DFT results

Rb2SiCl6 (space group Fm-3m); N12; conventional cell volume 996.9 Å³; number of atoms in the cell 36; volume per atom 27.69 Å³
AlTaN2 (space group P63/mmc); r2SCAN; unit cell volume 151.5 Å³; number of atoms in the cell 16; volume per atom 9.470 Å³
ScSbSe (space group P4/nmm); r2SCAN; unit cell volume 146.3 Å³; number of formula units Z 2
magnesium tin nitride (MgSnN2) (space group R3m); PBE; unit cell volume (hexagonal axes, 12 atoms) 173.6 Å³; volume per atom 14.47 Å³
Ta6VCr2Co3 (space group Immm); SevenNet-l3i5 (machine-learned potential); unit cell volume (24 atoms) 351.2 Å³
Ca2Pt9B4 (space group P-6m2); r2SCAN; unit cell volume (15 atoms) 232.5 Å³
KTe2O6 (space group R-3m); r2SCAN; unit cell volume (hexagonal axes, 54 atoms) 828.9 Å³
Ti5S8 (space group C2/m); r2SCAN; unit cell volume 471.1 Å³; number of formula units Z 2
cubic gallium nitride; PBE; unit cell volume (8 atoms) 97.28 Å³; volume per atom 12.16 Å³
NH4Fe3(SO4)2(OH)6 (space group C2); r2SCAN+U+rVV10; volume of the unit cell 532.2 Å³; number of formula units Z 2; volume per atom 8.870 Å³
Zr2Ir2BiSb (space group P3m1); r2SCAN+D4; unit-cell volume 387.7 Å³; number of formula units Z 3; volume per atom 21.54 Å³
Hf2NiC (space group Cmcm); PBEsol; unit cell volume (16 atoms) 226.0 Å³; volume per atom 14.12 Å³
Cu3Al2NiO6 (space group C2/m); PBEsol (remark: doubtful: it relaxed to a cell whose proportions differ from the given one's by over 8%); conventional cell volume 239.4 Å³; number of atoms in the cell 24
GeSSe (space group Cc); r2SCAN; volume of the conventional unit cell 315.4 Å³; number of atoms in the cell 12; volume per atom 26.28 Å³
Cs3HF2 (space group P-3m1); r2SCAN; unit cell volume 171.6 Å³; number of formula units Z 1; volume per atom 28.60 Å³
Ag8Hg3PdSn4Se16 (space group Cm); r2SCAN+rVV10; unit cell volume 1741 Å³; number of formula units Z 2
CsRb2Ag3BiSb (space group R3m); PBEsol; conventional cell volume (hexagonal axes) 811.9 Å³; number of atoms in the cell 24
CuInSn (space group I4mm); LDA; unit cell volume 118.4 Å³; number of formula units Z 2
Tl2MnCl2Br4 (space group I4/mmm); r2SCAN; cell volume 516.3 Å³; number of formula units Z 2; volume per atom 28.68 Å³
NbZrCGe (space group P-6m2); HSE06; volume of the unit cell (Z = 2) 121.1 Å³
InB3N3P (space group Amm2); PBEsol; conventional cell volume (Z = 2) 228.6 Å³
zirconium dodecaboride (ZrB12) (space group Fm-3m); r2SCAN-L; unit-cell volume 403.9 Å³; number of formula units Z 4
MgZnHf2O6 (space group R3); LDA; unit cell volume (hexagonal axes) 331.8 Å³; number of formula units Z 3; volume per atom 11.06 Å³
MoPd (space group Pmma); MACE-MPA-0 (machine-learned potential); unit-cell volume 61.04 Å³; number of atoms in the cell 4